First-principles data

crystal & symmetry & system & method & remark & result \\
\hline
Ag$_{2}$AsPS$_{4}$ & P1 & - & r2SCAN+rVV10 & - & electrons per atom (filled shells, S 3p) 4.5; band centre from the valence band top (filled shells, S 3p) -3.18 eV \\
Li3ScTi4Co2Ni3Ge5 & P1 & - & Boltzmann transport at a constant relaxation time (r2SCAN's bands fitted to HSE06's, with spin-orbit coupling) & - & peak power factor with electrons at 600 K for 10 fs 19.3 μW/(cm K²); peak power factor with electrons at 600 K for 10 fs along the best axis 36.4 μW/(cm K²); peak power factor with holes at 600 K for 10 fs 53.0 μW/(cm K²); peak power factor with holes at 600 K for 10 fs along the best axis 56.5 μW/(cm K²); conductivity mass with 10²¹ electrons per cm³ at 600 K 2.07 mₑ; Seebeck coefficient with 10²¹ electrons per cm³ at 600 K from the bands alone -119 μV/K \\
MoSc$_{2}$N$_{4}$ & P3m1 & - & DFT-r2SCAN & - & energy of formation -1.3 eV/atom \\
Zn$_{3}$S$_{2}$Se & I$\bar{4}$m2 & - & PBEsol on HSE06 bands + spin-orbit coupling & doubtful & hole mobility at 300 K (in the basal plane) 64.53 cm²/(V s); hole mobility at 300 K (along c) 44.09 cm²/(V s); hole mobility at 300 K (in the strained plane, on average) 54.31 cm²/(V s); hole mobility at 300 K (normal to the strained plane) 64.53 cm²/(V s) \\
InCu$_{2}$Ca & Pnma & - & DFT-r2SCAN & - & plasma frequency 3.56 eV; rms Fermi velocity 5.84 ×10⁵ m/s; resistivity times mean free path 24.3 ×10⁻¹⁶ Ω m²; lowest plasma frequency 3.24 eV; highest plasma frequency 4.06 eV; resistivity times mean free path along best axis 20.0 ×10⁻¹⁶ Ω m² \\
Nb$_{3}$Ta$_{4}$Ba$_{2}$O$_{8}$S$_{2}$ & I4/mmm & - & DFT-r2SCAN & - & energy of formation -2.4 eV/atom \\
NiMn4O8 & C2/m & - & r2SCAN+U & - & nearest neighbours (Mn–O) 1.86 Å; nearest neighbours (Ni–O) 2.07 Å \\
Al$_{4}$B$_{6}$O$_{15}$ & R3 & Ni$_{Al}$ center, crystallographic site 3a located at 0, 0, 0 & r2SCAN with HSE06 band edges & - & zero phonon line (electron capture at charge 0) 5.27 eV; relaxation energy (electron capture at charge 0) 1.16 eV; mean phonon energy (electron capture at charge 0) 106 meV; lower bound on the Huang Rhys factor (electron capture at charge 0) 10.9; classical barrier to nonradiative capture (electron capture at charge 0) 3.62 eV; emission peak if radiative (electron capture at charge 0) 4.11 eV \\
IrTeSe & P3m1 & - & r2SCAN+rVV10 & - & states at the Fermi level 0.65 per eV per atom \\
BaCu2InSn & I-4m2 & - & DFT-r2SCAN & - & resistivity from phonons at 300 K (in the basal plane) 17.82 μΩ cm; resistivity from phonons at 300 K (along c) 42.37 μΩ cm; electron-phonon coupling constant λ 0.499; electrons' mean free path at 300 K 6.740 nm \\
Al$_{4}$NAs$_{2}$Sb & I$\bar{4}$ & - & DFT-HSE06 & - & calculated band gap 0.7 eV \\
CuPt$_{4}$Ni$_{3}$ & P4/mmm & - & MACE-MPA-0 (machine-learned potential) & - & shear modulus (Hill average) 79.06 GPa; Young's modulus (Hill average) 210.3 GPa; elastic constant C11 341.0 GPa; elastic constant C12 123.3 GPa; elastic constant C13 171.7 GPa; elastic constant C33 248.0 GPa \\
CoCaTeO$_{5}$ & C2/c & - & r2SCAN+U & - & mean Bader basin volume (Ca) 12.8 Å³; mean Bader basin volume (Co) 11.3 Å³; mean Bader basin volume (Te) 8.5 Å³; mean Bader basin volume (O) 14.4 Å³ \\
InHg$_{2}$RbTe$_{4}$ & I222 & neutral Rb$_{i}$ center, supercell size: 32 atoms & DFT-HSE06 & - & calculated widest gap near the Fermi level 1.780 eV; calculated gap between filled and empty levels 0.000 eV \\
Ba2SrNBi & P4/mmm & neutral Sr vacancy, 30-atom cell & HSEsol & - & largest spin moment on one atom 0.383 μB \\
cubic perovskite ZnAgF$_{3}$ & - & - & r2SCAN+rVV10 & - & net moment 0.0 μB/atom \\